First-principles data

According to r2SCAN, tetragonal Ta3Si (P42/n, tetragonal) has a unit cell volume of 537.0 Å³ and a number of formula units Z of 8.

At the PET-OMat-S (machine-learned potential) level, vacancy-ordered double perovskite Cs2SnBr6 shows a cell volume of 1434 Å³ and a number of formula units Z of 4.

According to r2SCAN, triclinic TiV4O5 (P-1, triclinic) has a cell volume V of 98.10 Å³ and a number of formula units Z of 1.

At the MACE-MPA-0 (machine-learned potential) level, TaCuZn2 (P4/mmm) shows a unit cell volume of 57.64 Å³, a number of formula units Z of 1 and a volume per atom of 14.41 Å³.

At the PBE+D3(BJ) level, tetragonal Al2SbBi (P4mm, tetragonal) shows a volume of the unit cell (4 atoms) of 106.4 Å³.

At the r2SCAN level, NaSr3SbO6 (R-3c) shows a unit-cell volume (hexagonal axes, Z = 6) of 959.0 Å³.

According to r2SCAN, BaGe2Sb2 (C2/m) has a volume of the unit cell (10 atoms) of 304.7 Å³.

According to rVV10, PbHg2ZnS4 (Pmm2) has a volume of the conventional unit cell (Z = 1) of 214.6 Å³.

According to r2SCAN+rVV10, orthorhombic Na5PS4I2 (Amm2, orthorhombic) has a unit cell volume (24 atoms) of 641.8 Å³ and a volume per atom of 26.74 Å³.

According to PBE, RuAl (P-6m2) has a cell volume V (2 atoms) of 28.39 Å³.

According to PBE, orthorhombic NiP2 (Pnma, orthorhombic) has a unit cell volume of 181.3 Å³ and a number of atoms in the cell of 12.

According to r2SCAN, D022 TaPd3 has a unit cell volume of 121.4 Å³, a number of formula units Z of 2 and a volume per atom of 15.18 Å³.

At the MACE-MPA-0 (a learned potential that was trained on PBE), at its own relaxed structure and not DFT's level, monoclinic K2Si2O5 (Cc, monoclinic) shows a unit cell volume of 1738 Å³ and a number of atoms in the cell of 108.

At the r2SCAN level, zircon-type ScPO4 (I41/amd) shows a unit cell volume of 251.7 Å³ and a number of atoms in the cell of 24.

According to rVV10, monoclinic ZrNbS4 (P2/m, monoclinic) has a volume of the conventional unit cell of 127.7 Å³ and a number of atoms in the cell of 6.

At the r2SCAN0 level, rhombohedral SrZn6Pd7F42 (R-3, rhombohedral) shows a cell volume (hexagonal axes, 168 atoms) of 2082 Å³.

According to PET-OMat-S (machine-learned potential), orthorhombic ZrSn (Cmcm, orthorhombic) has a unit cell volume (Z = 4) of 186.9 Å³.

At the PBEsol level, rhombohedral ordered Sn0.25Si0.25Ge0.5 (R3m, rhombohedral) shows a cell volume (hexagonal axes) of 298.3 Å³ and a number of atoms in the cell of 12.

According to HSE06, hexagonal TaReGe (P-62m, hexagonal) has a cell volume V (Z = 3) of 137.8 Å³.

According to r2SCAN+SOC, tetragonal LaScGa2 (P4/mmm, tetragonal) has a unit cell volume of 89.76 Å³ and a number of formula units Z of 1.

According to PBEsol, Ta2Co3Ni3Al4 (I4/mmm) has a unit cell volume of 293.3 Å³ and a number of formula units Z of 2.

At the MACE-MPA-0 (machine-learned potential) level, tetragonal Sr2Fe2OS2Cl2 (I4/mmm, tetragonal) shows a unit cell volume of 374.0 Å³ and a number of formula units Z of 2.

At the PBE level, orthorhombic ScCoSn (Pnma, orthorhombic) shows a unit cell volume of 219.8 Å³ and a number of formula units Z of 4.

According to r2SCAN, monoclinic PmBi2PuO8 (C2/m, monoclinic) has a cell volume of 402.5 Å³ and a number of formula units Z of 2.